Calculated properties

PBEsol run on LiAg3 (Pm-3m) finished: unit cell volume = 63.78 Å³, number of atoms in the cell = 4, volume per atom = 15.95 Å³
r2SCAN run on Cs6B2S5O (Pm) finished: cell volume V (Z = 1) = 680.0 Å³
SOGGA11 run on orthorhombic Sn₂SeTe (Pmmn) finished: unit cell volume = 224.6 Å³, number of formula units Z = 2, volume per atom = 28.07 Å³
r²SCAN+D3(BJ) run on triclinic InAs₇O₁₂ (P1) finished: cell volume V = 294.6 Å³, number of atoms in the cell = 20
SevenNet-l3i5 (machine-learned potential) run on cubic Mn₂Ta₂O₇ (manganese tantalum oxide) (Fd-3m) (remark: not the ground state) finished: unit cell volume = 1114 Å³, number of atoms in the cell = 88
r2SCAN run on orthorhombic In₃Tl₂AlSb₆ (indium thallium aluminum antimonide) (C222) finished: unit-cell volume = 836.9 Å³, number of formula units Z = 2
PBEsol run on tetragonal intermetallic Lu₃PdNi₂ (P4/mmm) finished: unit cell volume = 107.5 Å³, number of formula units Z = 1, volume per atom = 17.92 Å³
PET-OMat-S (machine-learned potential) run on monoclinic Ga₅AlN₆ (gallium aluminum nitride) (Cm) finished: unit-cell volume = 277.5 Å³, number of formula units Z = 2
r²SCAN+rVV10+SOC run on Zn4SSe2Te (I-42m) finished: conventional cell volume = 366.5 Å³, number of formula units Z = 2, volume per atom = 22.91 Å³
LAK run on Al2SiO4(OH)2 (Pnma) finished: unit cell volume (Z = 4) = 359.9 Å³
r2SCAN run on NaYbO2 (R-3m) finished: unit-cell volume (hexagonal axes, Z = 3) = 158.2 Å³
SevenNet-0 (machine-learned potential) run on hexagonal intermetallic Cr₆GaBi (P-6m2) finished: cell volume V = 109.8 Å³, number of atoms in the cell = 8, volume per atom = 13.72 Å³
r²SCAN+D3(BJ)-ATM run on rhombohedral Ga₃AlO₆ (gallium aluminum oxide) (R-3) finished: volume of the unit cell (hexagonal axes, 60 atoms) = 573.5 Å³
optB88-vdW run on hexagonal TaWTe₄ (tantalum tungsten telluride) (P-6m2) finished: unit-cell volume = 164.1 Å³, number of formula units Z = 1, volume per atom = 27.35 Å³
PBE run on rhombohedral Au₄SrP₂ (gold strontium phosphide) (R-3m) finished: unit cell volume (hexagonal axes) = 428.3 Å³, number of formula units Z = 3, volume per atom = 20.40 Å³
PBEsol run on rhombohedral ScIn₂AlN₄ (scandium indium aluminum nitride) (R3m) finished: volume of the unit cell (hexagonal axes) = 267.4 Å³, number of atoms in the cell = 24